Calculated properties

Crystal, Space group, System, Method, Remark, Result
La3BeAlS7, P63, Al on Be's site, HSE06 hybrid DFT, -, transition level ε(0/+) measured from the VBM 2.96 eV; transition level ε(0/+) measured down from the CBM 0.05 eV
CuCrTeO6, #102, -, r2SCAN+U, -, NN Te–O separation 1.92 Å; NN Cr–O separation 1.95 Å; NN Cu–O separation 1.97 Å
chalcopyrite ZnSiP2, -, P 2p3/2 core level, HSE06 hybrid DFT, -, core-level binding energy referenced to the VBM 128.05 eV
Mg2BrCl3, #166, -, r2SCAN+rVV10, -, principal EFG component Vzz at the Br site -0.42 ×10²¹ V/m²; Br quadrupolar asymmetry parameter ηQ 0.00; absolute value of eQV_zz/h at the bromine nucleus 3.12 MHz; highest Br NQR frequency 1.56 MHz; principal EFG component Vzz at the Cl site -2.62 ×10²¹ V/m²; Cl quadrupolar asymmetry parameter ηQ 0.35
K3SiF7, P4/mbm, -, r2SCAN meta-GGA, -, volume 14.6 Å³/atom
Hf2Pt2AlSb, I-42d, -, r2SCAN with spin–orbit coupling, "The undoped crystal's own electrons and holes change the coefficient by 10 μV/K or more up to 10¹⁸ per cm³ at 900 K, and the second set's often at heavier doping and lower temperature too. Those values hang on the gap, and on giving electrons and holes the same relaxation time. HSE06 gives these bands a gap of 1.24 eV", intrinsic carrier concentration at 600 K 6.7e+15 cm⁻³; intrinsic carrier concentration at 900 K 4.2e+17 cm⁻³
Ir2InGa2, P4/mbm, -, r2SCAN meta-GGA, -, real part of the dielectric function at 633 nm 1.3; imaginary permittivity ε″ at 633 nm 15
ThPtAl, #189, -, r2SCAN meta-GGA, -, plasma frequency ωp 2.72 eV; root-mean-square Fermi velocity 4.34 ×10⁵ m/s; bulk resistivity × electron mean free path 34.6 ×10⁻¹⁶ Ω m²; lowest free-carrier plasma energy 2.32 eV; max. plasma freq. 3.38 eV; ρλ along the most favorable axis 23.6 ×10⁻¹⁶ Ω m²
GdTa0.875Nb0.125O4, #15, random substitutional alloy, r2SCAN meta-GGA, -, ⟨dNN(Ta–O)⟩ 1.90 Å; ⟨dNN(Nb–O)⟩ 1.89 Å
SrMg2In4Al, #166, -, r2SCAN meta-GGA, -, absorption cross section per unit volume of a small sphere in water from 400 to 700 nm 8.4 μm²/μm³; absorption cross section per unit volume of a small sphere in water from 700 to 1350 nm 2.1 μm²/μm³
CaMg2Bi2, #164, H at an interstitial site (H_i), DD-RSH-CAM, -, transition level ε(-/+) measured from the VBM 0.17 eV; transition level ε(-/+) measured down from the CBM 1.03 eV
Ba6Sn2NF, #225, -, r2SCAN+rVV10, -, interband imaginary permittivity ε″ at 0.5 eV 13; interband imaginary permittivity ε″ at 0.75 eV 12; interband imaginary permittivity ε″ at 1 eV 11; interband imaginary permittivity ε″ at 1.25 eV 10; interband imaginary permittivity ε″ at 1.5 eV 9.8; interband imaginary permittivity ε″ at 2 eV 13
Ba2TeSe, #166, hole-type charge carriers, HSE06 with spin–orbit coupling, -, "S (900 K, doping 1e+18 cm⁻³) 651 μV K⁻¹; S (900 K, doping 1e+19 cm⁻³) 454 μV K⁻¹; S (900 K, doping 1e+20 cm⁻³) 269 μV K⁻¹; S (900 K, doping 1e+21 cm⁻³) 127 μV K⁻¹"
W3MnIr4, I4/mmm, -, r2SCAN meta-GGA, -, average W Bader charge 0.95 e; average Mn Bader charge 0.74 e; average Ir Bader charge -0.90 e
ScSiSe3, #148, "I substituting for Se (I_Se), in the growth that favours it most", r2SCAN+rVV10 with HSE06 band edges, -, formation energy in the +1 charge state with the Fermi level at the valence band maximum -0.13 eV; formation energy in the 0 charge state with the Fermi level at the valence band maximum 1.79 eV
Ga2Si2O7, #14, -, G0W0 with the Bethe-Salpeter equation (from r2SCAN), "estimated for the indirect exciton, with the direct one at 6.64 eV", computed optical gap E_opt from G_0W_0 plus the Bethe-Salpeter equation 6.54 eV
ThNI, #129, negative charge carriers (e⁻), HSE06 with spin–orbit coupling, -, peak thermoelectric power factor per relaxation time at 300 K for a thermopower magnitude of 100 μV/K or more 5.0 ×10¹⁰ W/(m K² s); peak thermoelectric power factor per relaxation time at 600 K for a thermopower magnitude of 100 μV/K or more 25 ×10¹⁰ W/(m K² s)
CaMg2P2, #164, "-3.6% uniaxial strain along [0001], other dimensions held", r2SCAN meta-GGA, -, lowest optical phonon frequency at Γ (imaginary shown as negative) 176.8 cm⁻¹
AlSiP3(010) surface, #62, "terminated by half a layer of P over Al and, on the other side, terminated by half a layer of P over SiP", r2SCAN meta-GGA, -, mean specific surface energy 1.07 J/m^2; mean tensile surface stress averaged over in-plane directions 1.7 N/m
CaAg2O4, #88, -, GW (G0W0@r2SCAN), -, computed minimum direct band gap 2.55 eV; spectral weight of the quasiparticle peak at the VBM 0.68; quasiparticle weight at the conduction band minimum 0.72; computed band gap including spin-orbit coupling 2.42 eV; computed smallest direct gap including spin–orbit coupling (SOC) 2.51 eV
η-MgZn2, #194, "magnesium–zinc anti-site defect pair, charge: 0", r2SCAN meta-GGA, -, ΔE for site exchange of a nearby atom pair 1.13 eV
Ag2SnTeSe2, #36, -, r2SCAN+rVV10, -, formation energy relative to the convex hull 61 meV per atom; cohesive energy 3.15 eV per atom; mass per unit volume 5.88 g cm⁻³; energy of formation including the spin-orbit interaction -0.197 eV per atom
Ta5AlB2, #140, -, r2SCAN meta-GGA, -, Ta 5d projected DOS at the Fermi level (states/eV per Ta atom) 0.54; Al 3p projected DOS at the Fermi level (states/eV per Al atom) 0.098; B 2p projected DOS at the Fermi level (states/eV per B atom) 0.083
B20 RhGe, P213, electrons, r2SCAN with spin–orbit coupling, "The undoped crystal's own electrons and holes change the coefficient by 10 μV/K or more up to 10²¹ per cm³ at 300 K, up to 10²¹ at 600 K and up to 10²¹ at 900 K, and the second set's often at heavier doping and lower temperature too. Those values, of which some even have their sign reversed, hang on the overlap, and on giving electrons and holes the same relaxation time. HSE06 gives these bands no gap", "S (600 K, doping 1e+18 cm⁻³) 29 μV K⁻¹; S (600 K, doping 1e+19 cm⁻³) 29 μV K⁻¹; S (600 K, doping 1e+20 cm⁻³) 25 μV K⁻¹; S (600 K, doping 1e+21 cm⁻³) -21 μV K⁻¹"